Computed values

We ran PBE on AgMnF4 (space group I41md) and found that its density ρ is 4.31 g/cm³, its energy relative to the most stable decomposition products is 23 meV atom⁻¹ and its E_coh is 3.80 eV atom⁻¹. We ran r2SCAN+rVV10 on orthorhombic cesium zinc iron telluride (CsZnFeTe₃) (space group Pmm2) and found that its mean atomic volume is 32.9 A^3/atom. We ran PBEsol with the coupling to phonons on orthorhombic Ba₂Bi₃ intermetallic (space group Immm) and found that its Sommerfeld coefficient is 11.02 mJ/(mol K²). When cubic CeO₂ (biaxially strained by +1.5% in the (001) plane) is calculated with MS2, the hole effective mass (harmonic mean over directions) is 1.450 m0, the strain energy per atom is 6.760 meV atom⁻¹ and the average in-plane stress (tensile positive) is 5.840 GPa. We ran r²SCAN on orthorhombic K₂Ba(O₂)₂ (space group Ibam) and found that its density ρ is 3.65 g/cm³, its energy relative to the most stable decomposition products is 43 meV atom⁻¹ and its E_coh is 3.68 eV atom⁻¹. We ran PBEsol on hexagonal ordered Hf₀.₇₅Zr₀.₂₅N (space group P-6m2) and found that its lowest Γ-point phonon frequency excluding acoustic modes (imaginary reported as negative) is 93.46 cm⁻¹, its phonon-induced electrical resistivity parallel to the basal plane at 300 K is 26.68 micro-ohm cm, its c-axis electron-phonon resistivity at 300 K is 7.366 micro-ohm cm, its electron-phonon coupling strength λ is 0.357 and its electronic mean free path ℓ at 300 K is 9.542 nm. When trigonal rhenium molybdenum oxide (ReMo₂O₉) (space group P-3m1) is calculated with MACE-MPA-0 (machine-learned potential), the elastic stiffness coefficient c44 is 167.4 GPa, the maximum zone-centre phonon frequency ω_max of the modelled cell is 897.2 cm⁻¹, the Poisson's ratio (Hill) is 0.273, the polycrystalline longitudinal elastic wave velocity vl is 8.022 km s⁻¹, the polycrystalline shear wave velocity is 4.481 km s⁻¹ and the θD from elastic constants is 615.4 K. When cubic Fe₃Co₄Ga intermetallic (space group Im-3m) (transition: Curie) is calculated with PBE force theorem, the Curie-Weiss temperature ΘCW from force-theorem exchange parameters is 1558 K, the magnon bandwidth from the magnetic force theorem is 916 meV and the force-theorem spin wave stiffness coefficient is 442 meV Å². We ran PBEsol+DMFT at 600 K on tetragonal ruthenium niobium oxide (RuNbO₄) (space group I4₁md) (double counting: following, kelvin: 600) and found that its minimum of the magnetic-ion character at the VBM and at the CBM (DMFT, 0 if gapless or if the gap is set by a wide band) is 0.0 %. Measurements on unstrained CdSe (zincblende, F-43m) find a band gap of 1.7 eV (300 K). We ran HSE06@PBE on sphalerite-type CdSe (biaxially strained by +1.6% in the (001) plane) and found that its calculated minimum vertical band gap is 1.272 eV. We ran PBEsol0 on Cd2HgSeTe2 (space group P3m1) (+1.5% biaxial strain in the (0001) plane, other dimensions held) and found that its calculated minimum vertical band gap is 0.928 eV. When half-Heusler HfRuSb is calculated with r²SCAN, the net magnetic moment μ is 0.00 μ_B/atom.